DFT-LDA predicts that Ag2IrCl6 (R-3) has a conventional cell volume (hexagonal axes) of 550.0 Å³, a number of formula units Z of 3 and a volume per atom of 20.37 Å³.